DFT results

Zr2Pd2Ga3 (C2/m, #12) by r2SCAN meta-GGA => Pd quadrupolar coupling magnitude 89.2 MHz, maximum palladium nuclear quadrupole resonance (NQR) frequency 26.1 MHz
Ba4PtGa4 (P4_2/nmc, #137) by r2SCAN meta-GGA => Ga quadrupolar coupling magnitude 12.2 MHz, maximum gallium nuclear quadrupole resonance (NQR) frequency 6.32 MHz
Ba2CaCuCr2F14 (C2/c) by r²SCAN+U => Ca quadrupolar coupling magnitude 2.54 MHz, maximum calcium nuclear quadrupole resonance (NQR) frequency 0.511 MHz, principal EFG component V_zz at the Cu site -20.7 ×10²¹ V/m², EFG asymmetry parameter η at the Cu site 0.69, Cu quadrupolar coupling magnitude 110 MHz, maximum copper nuclear quadrupole resonance (NQR) frequency 59.3 MHz
SrMg9Pd2 (I41/amd) by r2SCAN meta-GGA => Pd quadrupolar coupling magnitude 33.0 MHz, maximum palladium nuclear quadrupole resonance (NQR) frequency 9.87 MHz
AgPbBiBr6 (P-31c) by r²SCAN+rVV10 => Bi quadrupolar coupling magnitude 18.2 MHz, maximum bismuth nuclear quadrupole resonance (NQR) frequency 3.04 MHz, principal EFG component V_zz at the Br site -21.3 ×10²¹ V/m², EFG asymmetry parameter η at the Br site 0.97, Br quadrupolar coupling magnitude 159 MHz, maximum bromine nuclear quadrupole resonance (NQR) frequency 91.1 MHz
CsLiPaSe3 (Cmcm, #63) by r²SCAN+rVV10 => Li quadrupolar coupling magnitude 0.047 MHz, maximum lithium nuclear quadrupole resonance (NQR) frequency 0.027 MHz
Ca2(O2)F2 (C2/m) by r2SCAN meta-GGA => O quadrupolar coupling magnitude 18.6 MHz, maximum oxygen nuclear quadrupole resonance (NQR) frequency 5.59 MHz, principal EFG component V_zz at the F site -1.31 ×10²¹ V/m², EFG asymmetry parameter η at the F site 0.70
Zr5Co2Ni (I4/mcm, #140) by r2SCAN meta-GGA => Ni quadrupolar coupling magnitude 2.39 MHz, maximum nickel nuclear quadrupole resonance (NQR) frequency 1.19 MHz
Zr4CoSi (I422, #97) by r2SCAN meta-GGA => Co quadrupolar coupling magnitude 16.6 MHz, maximum cobalt nuclear quadrupole resonance (NQR) frequency 3.55 MHz, principal EFG component V_zz at the Si site 2.68 ×10²¹ V/m², EFG asymmetry parameter η at the Si site 0.01
ordered Mg0.5Zn0.5Ga (P4/mmm, #123) by r2SCAN meta-GGA => Ga quadrupolar coupling magnitude 9.83 MHz, maximum gallium nuclear quadrupole resonance (NQR) frequency 4.95 MHz
MgZnSeS (P3m1, #156) by r2SCAN meta-GGA => Zn quadrupolar coupling magnitude 0.432 MHz, maximum zinc nuclear quadrupole resonance (NQR) frequency 0.130 MHz, principal EFG component V_zz at the Se site 12.1 ×10²¹ V/m², EFG asymmetry parameter η at the Se site 0.00, principal EFG component V_zz at the S site -5.24 ×10²¹ V/m², EFG asymmetry parameter η at the S site 0.00
NaAuBr4·2H2O (Pnma, #62) by r²SCAN+rVV10 => O quadrupolar coupling magnitude 9.14 MHz, maximum oxygen nuclear quadrupole resonance (NQR) frequency 2.50 MHz
CrAsTe (P213) by r2SCAN meta-GGA => As quadrupolar coupling magnitude 218 MHz, maximum arsenic nuclear quadrupole resonance (NQR) frequency 109 MHz, principal EFG component V_zz at the Te site 37.2 ×10²¹ V/m², EFG asymmetry parameter η at the Te site 0.00
TlSnCl3 (R-3, #148) by r²SCAN+rVV10 => Cl quadrupolar coupling magnitude 18.9 MHz, maximum chlorine nuclear quadrupole resonance (NQR) frequency 9.51 MHz
Rb2KInSb2 (Ibam, #72) by r²SCAN+rVV10 => K quadrupolar coupling magnitude 2.93 MHz, maximum potassium nuclear quadrupole resonance (NQR) frequency 1.66 MHz, principal EFG component V_zz at the In site 0.81 ×10²¹ V/m², EFG asymmetry parameter η at the In site 0.50, In quadrupolar coupling magnitude 15.2 MHz, maximum indium nuclear quadrupole resonance (NQR) frequency 2.48 MHz
Ca2MgGe2 (P4/mbm) by r2SCAN meta-GGA => Mg quadrupolar coupling magnitude 6.78 MHz, maximum magnesium nuclear quadrupole resonance (NQR) frequency 2.03 MHz, principal EFG component V_zz at the Ge site -8.97 ×10²¹ V/m², EFG asymmetry parameter η at the Ge site 0.40, Ge quadrupolar coupling magnitude 42.5 MHz, maximum germanium nuclear quadrupole resonance (NQR) frequency 6.99 MHz
CsCuScTe3 (P21/m) by r²SCAN+rVV10 => Cu quadrupolar coupling magnitude 15.2 MHz, maximum copper nuclear quadrupole resonance (NQR) frequency 8.22 MHz, principal EFG component V_zz at the Sc site -1.30 ×10²¹ V/m², EFG asymmetry parameter η at the Sc site 0.42, Sc quadrupolar coupling magnitude 6.89 MHz, maximum scandium nuclear quadrupole resonance (NQR) frequency 1.45 MHz
Sr2AlSbTe5 (Cmc21) by r²SCAN+rVV10 => Sb quadrupolar coupling magnitude 85.4 MHz, maximum antimony nuclear quadrupole resonance (NQR) frequency 25.5 MHz
TiMnGa (P63/mmc) by r2SCAN meta-GGA => Mn quadrupolar coupling magnitude 50.8 MHz, maximum manganese nuclear quadrupole resonance (NQR) frequency 15.2 MHz, principal EFG component V_zz at the Ga site 7.72 ×10²¹ V/m², EFG asymmetry parameter η at the Ga site 0.00, Ga quadrupolar coupling magnitude 31.9 MHz, maximum gallium nuclear quadrupole resonance (NQR) frequency 16.0 MHz
Ba5Pd2Bi (I4/mcm) by r2SCAN meta-GGA => Bi quadrupolar coupling magnitude 20.6 MHz, maximum bismuth nuclear quadrupole resonance (NQR) frequency 3.44 MHz
MgGa2SiN4 (I-42m, #121) by r2SCAN meta-GGA => N quadrupolar coupling magnitude 1.78 MHz, maximum nitrogen nuclear quadrupole resonance (NQR) frequency 1.44 MHz
BaCu2Ge2 (I4/mmm, #139) by r2SCAN meta-GGA => Cu quadrupolar coupling magnitude 1.07 MHz, maximum copper nuclear quadrupole resonance (NQR) frequency 0.533 MHz, principal EFG component V_zz at the Ge site 9.85 ×10²¹ V/m², EFG asymmetry parameter η at the Ge site 0.00, Ge quadrupolar coupling magnitude 46.7 MHz, maximum germanium nuclear quadrupole resonance (NQR) frequency 7.78 MHz
C13H13ClN2OS (P-1, #2) by r²SCAN+rVV10 => S quadrupolar coupling magnitude 34.9 MHz, maximum sulfur nuclear quadrupole resonance (NQR) frequency 18.4 MHz, principal EFG component V_zz at the Cl site 35.0 ×10²¹ V/m², EFG asymmetry parameter η at the Cl site 0.09, Cl quadrupolar coupling magnitude 69.0 MHz, maximum chlorine nuclear quadrupole resonance (NQR) frequency 34.6 MHz
Ru2TaSi (I4/mmm) by r2SCAN meta-GGA => Ta quadrupolar coupling magnitude 111 MHz, maximum tantalum nuclear quadrupole resonance (NQR) frequency 23.8 MHz, principal EFG component V_zz at the Si site 0.38 ×10²¹ V/m², EFG asymmetry parameter η at the Si site 0.00